{"compound": "Sn2GeSiTe8", "space_group": "#111", "method": "GGA-PBEsol", "unit cell volume [Å³]": 374.1, "number of formula units Z": 1}
{"compound": "Ag2HgSiTe4", "space_group": "I-42m", "method": "GGA-PBEsol", "unit cell volume (16 atoms) [Å³]": 489.7}
{"compound": "HfFeSi", "space_group": "P4/nmm", "method": "MACE-MPA-0 (machine-learned potential)", "cell volume [Å³]": 89.82, "number of atoms in the cell": 6, "volume per atom [Å³]": 14.97}
{"compound": "Mg2LiAg", "space_group": "Fm-3m", "method": "r2SCAN+rVV10", "cell volume (Z = 4) [Å³]": 290.3}
{"compound": "CaB2C6", "space_group": "#38", "method": "r2SCAN meta-GGA", "cell volume V (18 atoms) [Å³]": 206.1}
{"compound": "ordered Cd0.5Zn0.5O", "space_group": "#160", "method": "GGA-PBE", "unit cell volume (hexagonal axes) [Å³]": 175.3, "number of atoms in the cell": 12}
{"compound": "trirutile-type NiTa2O6", "method": "r2SCAN meta-GGA", "unit-cell volume (18 atoms) [Å³]": 203.2}
{"compound": "TaW2", "space_group": "#164", "method": "EAM (force field)", "unit cell volume [Å³]": 49.42, "number of atoms in the cell": 3}
{"compound": "Na2Sr2N", "space_group": "#164", "method": "r2SCAN meta-GGA", "cell volume V (10 atoms) [Å³]": 332.6}
{"compound": "BaCa2Sn3O9", "space_group": "#123", "method": "GGA-PBE", "volume of the conventional unit cell [Å³]": 206.0, "number of formula units Z": 1}
{"compound": "TaNb2TiC4", "space_group": "P3m1", "method": "GGA-PBEsol", "volume of the unit cell [Å³]": 98.99, "number of formula units Z": 1}
{"compound": "HfVGe", "space_group": "#129", "method": "r2SCAN meta-GGA", "volume of the unit cell (Z = 2) [Å³]": 98.37, "volume per atom [Å³]": 16.40}